crystal, method, remark, hole barrier [eV]
"largely disordered AgHf on an a-ZrO2 substrate, with 4.5 O/nm² at the interface", r²SCAN with HSE06 band edges, a learned potential made the glass; doubtful, 4.336
"crystalline Nb3Zr on an a-Al2O3 substrate, with 7 O/nm² at the interface", r²SCAN with HSE06 band edges, a learned potential made the glass; doubtful, 4.428
GaN/a-Ta0.6Sm0.4O2.1 interface, r²SCAN with hybrid band edges, a learned potential made the glass; 4f levels left out, 1.086
"crystalline Zr3NbN4 on an a-HfO2 substrate, with 4.5 O/nm² at the interface", r²SCAN with HSE06 band edges, a learned potential made the glass; doubtful, 3.503
"Au (100)/PbSe (100), lattice match 2", r²SCAN+rVV10 with HSE06 band edges, this method failed a lab check: a barrier's change between two metals on one substrate, 0.247
"crystalline V on an a-HfSiO4 substrate, with 7 O/nm² at the interface", r²SCAN with HSE06 band edges, a learned potential made the glass; doubtful, 4.296
"crystalline Pt3Ta on an a-HfO2 substrate, with 4.5 O/nm² at the interface", r²SCAN with HSE06 band edges, a learned potential made the glass; doubtful, 2.495
"crystalline Hf3TaN4 on an a-Al2O3 substrate, with 7 O/nm² at the interface", r²SCAN with HSE06 band edges, a learned potential made the glass; doubtful, 3.811
"crystalline Rh on an a-HfO2 substrate, with 7 O/nm² at the interface", r²SCAN with HSE06 band edges, a learned potential made the glass; doubtful, 2.006
"crystalline Ta3Zr on an a-HfSiO4 substrate, with 2 O/nm² at the interface", r²SCAN with HSE06 band edges, a learned potential made the glass; doubtful, 4.832
V3Rh deposited on InAlAs2 (001), r²SCAN with HSE06 band edges, this method failed its lab check, 0.78
Mn3Co on amorphous Al2O3, r²SCAN with HSE06 band edges, a learned potential made the glass; doubtful, 4.033
"crystalline Hf on an a-ZrO2 substrate, with 7 O/nm² at the interface", r²SCAN with HSE06 band edges, a learned potential made the glass; doubtful, 4.399
4H-SiC/a-B0.7Al0.3O1.5 interface, r²SCAN with hybrid band edges, a learned potential made the glass, 3.414
Pd5B2 (100)/PbF2 (111), r²SCAN+rVV10 with HSE06 band edges, this method failed a lab check: a barrier's change between two metals on one substrate, 3.46
Ru (10-10) contact to ML PbI2, r²SCAN+rVV10 with HSE06 band edges, "the sheet didn't stay whole; this method failed a lab check: a barrier's change between two contacts, against spectra", 1.65
"crystalline Ir3V on an a-Al2O3 substrate, with 7 O/nm² at the interface", r²SCAN with HSE06 band edges, a learned potential made the glass; doubtful, 2.562
crystalline TiW on amorphous HfO2, r²SCAN with HSE06 band edges, a learned potential made the glass; doubtful, 4.208
crystalline Ag3Ni on amorphous ZrO2, r²SCAN with HSE06 band edges, a learned potential made the glass; doubtful, 3.63
Sr3Al on an a-Al2O3 substrate, r²SCAN with HSE06 band edges, a learned potential made the glass; doubtful, 5.112
"crystalline Hf3Ta on an a-HfSiO4 substrate, with 7 O/nm² at the interface", r²SCAN with HSE06 band edges, a learned potential made the glass; doubtful, 4.654
"crystalline TaVC2 on an a-ZrO2 substrate, with 4.5 O/nm² at the interface", r²SCAN with HSE06 band edges, a learned potential made the glass; doubtful, 4.031
Pt3Ru on amorphous SiO2, r²SCAN with HSE06 band edges, a learned potential made the glass; doubtful, 4.208
4H-SiC/a-La0.7Be0.3O1.35 interface, r²SCAN with hybrid band edges, a learned potential made the glass, 1.776
crystalline HfVN2 on amorphous HfO2 with 7 O/nm² between them, r²SCAN with HSE06 band edges, a learned potential made the glass; doubtful, 3.133
GaN/a-Ba0.7Sc0.3O1.15 interface, r²SCAN with hybrid band edges, a learned potential made the glass, 0.313
"largely disordered Zn3Ta on an a-ZrO2 substrate, with 4.5 O/nm² at the interface", r²SCAN with HSE06 band edges, a learned potential made the glass; doubtful, 3.844
Cd3Co on an a-ZrO2 substrate, r²SCAN with HSE06 band edges, a learned potential made the glass; doubtful, 4.011
Zr2Ni (211)/TlBiS2 (0001), r²SCAN+rVV10 with HSE06 band edges, this method failed a lab check: a barrier's change between two metals on one substrate, 0.511
GaN/a-Hf0.8P0.2O2.1 interface, r²SCAN with hybrid band edges, a learned potential made the glass, 1.268
Ta3Sb on amorphous Al2O3, r²SCAN with HSE06 band edges, a learned potential made the glass; doubtful, 4.215
amorphous Ti0.6P0.4O2.2 on 4H-SiC, r²SCAN with hybrid band edges, a learned potential made the glass, 1.979